{"formula": "CaGd4O7", "sg": "P-1", "case": "interstitial F", "xc": "DFT-r2SCAN", "remark": "may include the filling of a band, with the framework broken", "binding energy of a single interstitial F atom [eV]": 2.06}